Calculated properties

formula & symmetry & case & theory & result \\
\hline
NiPtSi$_2$ & Pmc2$_1$, #26 & - & Eliashberg theory (on r2SCAN's linear response, with PBEsol's spin-orbit correction) & Sommerfeld coefficient γ (r2SCAN, SOC-corrected where applicable) 2.71 mJ/(mol K²); superconducting transition temperature from anisotropic Eliashberg theory in r2SCAN, including any correction for spin-orbit coupling 0.0 K; electron-phonon coupling constant 0.27; isotropic Migdal–Eliashberg critical temperature 0.0 K; λ × mean-squared phonon energy from r2SCAN (SOC correction included, if any) 174 meV²; r2SCAN logarithmically averaged phonon energy ħω_log, with the spin-orbit coupling correction if any 18.9 meV \\
NiGa$_2$ & Fm$\bar{3}$m, #225 & spin-orbit: if heavy & r2SCAN with the coupling to phonons & Sommerfeld coefficient γ (r2SCAN, SOC-corrected where applicable) 3.90 mJ/(mol K²) \\
tetragonal In3Pd12Pa & P4/mmm & - & Eliashberg theory (on r2SCAN's linear response, with PBEsol's spin-orbit correction) & Sommerfeld coefficient γ (r2SCAN, SOC-corrected where applicable) 13.58 mJ/(mol K²); superconducting transition temperature from anisotropic Eliashberg theory in r2SCAN, including any correction for spin-orbit coupling 0.0 K; electron-phonon coupling constant 0.15; isotropic Migdal–Eliashberg critical temperature 0.0 K; λ × mean-squared phonon energy from r2SCAN (SOC correction included, if any) 27 meV²; r2SCAN logarithmically averaged phonon energy ħω_log, with the spin-orbit coupling correction if any 11.5 meV \\
ZrVC$_2$ & R$\bar{3}$m, #166 & - & r2SCAN with the coupling to phonons & Sommerfeld coefficient γ (r2SCAN, SOC-corrected where applicable) 7.77 mJ/(mol K²) \\